Simulation summary

r2SCAN+rVV10 predicts that AgAlCl₅ (silver aluminum chloride) [C2/c] (at 300 K) has a cubic forces at classical thermal displacements percent of harmonic of 22, a four phonon percent of heat carrying phonons scattering of 33 and a tunnelling percent of conductivity of 35.

r²SCAN predicts that Zn₂InGaO₅ (zinc indium gallium oxide) [P6₃/mmc] (at 600 K) has a cubic forces at classical thermal displacements percent of harmonic of 24, a four phonon percent of heat carrying phonons scattering of 12 and a tunnelling percent of conductivity of 4.

r²SCAN predicts that SiO₂ [I4̄2d] (at 600 K) has a cubic forces at classical thermal displacements percent of harmonic of 17.

r2SCAN+rVV10 gives GaPSe4 [I-4] (at 600 K) a cubic forces at classical thermal displacements percent of harmonic of 23, a four phonon percent of heat carrying phonons scattering of 18 and a tunnelling percent of conductivity of 5.

r²SCAN gives AgHf₂TeO₈ [Cmmm] (at 600 K) a cubic forces at classical thermal displacements percent of harmonic of 19, a four phonon percent of heat carrying phonons scattering of 10 and a tunnelling percent of conductivity of 9.

r2SCAN+U predicts that CsV(SO4)2 [P-3] (at 600 K) has a cubic forces at classical thermal displacements percent of harmonic of 19.

r²SCAN predicts that YbPO4 [I41/a] (at 300 K) has a cubic forces at classical thermal displacements percent of harmonic of 13, a four phonon percent of heat carrying phonons scattering of 3 and a tunnelling percent of conductivity of 3.

r²SCAN gives ordered Ba₀.₅Sr₀.₅MgSi [P4mm] (at 600 K) a cubic forces at classical thermal displacements percent of harmonic of 25, a four phonon percent of heat carrying phonons scattering of 8 and a tunnelling percent of conductivity of 8.

r²SCAN predicts that SrSc₂O₄ (strontium scandium oxide) [Fd3̄m] (at 600 K) has a cubic forces at classical thermal displacements percent of harmonic of 21, a four phonon percent of heat carrying phonons scattering of 7 and a tunnelling percent of conductivity of 21.

r2SCAN+U predicts that WMo₂O₆ (tungsten molybdenum oxide) [P4₂/mnm] (at 300 K) has a cubic forces at classical thermal displacements percent of harmonic of 15, a four phonon percent of heat carrying phonons scattering of 3 and a tunnelling percent of conductivity of 1.

r²SCAN predicts that Ba₂Pd(AsO₄)₂ [C2/m] (at 600 K) has a cubic forces at classical thermal displacements percent of harmonic of 23, a four phonon percent of heat carrying phonons scattering of 20 and a tunnelling percent of conductivity of 22.

r²SCAN gives KCaBe₂(BO₃)₂F [P3̄1c] (at 600 K) a cubic forces at classical thermal displacements percent of harmonic of 19, a four phonon percent of heat carrying phonons scattering of 20 and a tunnelling percent of conductivity of 30.

r²SCAN predicts that Mn2CoGe [Imm2] (at 600 K) has a cubic forces at classical thermal displacements percent of harmonic of 23, a four phonon percent of heat carrying phonons scattering of 11 and a tunnelling percent of conductivity of 11.

r²SCAN predicts that LuSF [R3̄m] (at 600 K) has a cubic forces at classical thermal displacements percent of harmonic of 24, a four phonon percent of heat carrying phonons scattering of 13 and a tunnelling percent of conductivity of 9.

r²SCAN gives Sm₂Tc₂O₇ (samarium technetium oxide) [Fd3̄m] (at 600 K) a cubic forces at classical thermal displacements percent of harmonic of 20, a four phonon percent of heat carrying phonons scattering of 18 and a tunnelling percent of conductivity of 27.

r²SCAN predicts that CaZn₂As₂ (calcium zinc arsenide) [P3̄m1] (at 300 K) has a cubic forces at classical thermal displacements percent of harmonic of 23, a four phonon percent of heat carrying phonons scattering of 8 and a tunnelling percent of conductivity of 3.